{"formula": "monoclinic CaSc4Se5", "sg": "No. 12", "xc": "DFT (r2SCAN)", "per-atom electron population of the occupied Sc(3d) states": 2.0, "EF-referenced center of mass of the occupied Sc 3d partial DOS [eV]": -3.14, "per-atom electron population of the occupied Se(4p) states": 4.9, "EF-referenced center of mass of the occupied Se 4p partial DOS [eV]": -5.01}